BaSrNiO4 (space group I4mm) by hybrid DFT (HSE06) -> sizes of the largest moments within atomic spheres (Ni) 0.92 μB, sizes of the largest moments within atomic spheres (O) 0.27 μB
Pd3Pt3Cu2 (space group Pmmm) by DFT (r2SCAN) -> volume 14.3 Å³/atom
Sr2PdIn2Sn4 (space group I4/mmm), neutral In-on-Sn antisite, 36-atom cell by DFT (LDA) -> density of states within about 0.4 eV of the Fermi level 0.483 states/eV per atom
W3MoTe6Se2 (space group P-6m2) by r²SCAN+rVV10 -> energy above hull 59 meV/atom, cohesive energy 4.53 eV/atom, density 8.94 g/cm³, formation energy with spin-orbit coupling -0.205 eV/atom
Ba6PdAu2 (space group P21/c) by DFT (r2SCAN) -> volume 44.5 Å³/atom
Sc3Ti5N8 (space group R-3m) by DFT-PBEsol -> calculated band gap 0.00 eV
Sc3HfN4 (space group I4/mmm) by G0W0@r²SCAN -> lifetime of electrons at 2 eV by G0W0 6.4 fs, inelastic mean free path of electrons at 2 eV by G0W0 5.3 nm, inelastic mean free path of electrons at 5 eV by G0W0 0.9 nm
Li2CeAs2 (space group P-3m1) by DFT (r2SCAN) -> energy above hull 12 meV/atom, cohesive energy 3.72 eV/atom, density 4.68 g/cm³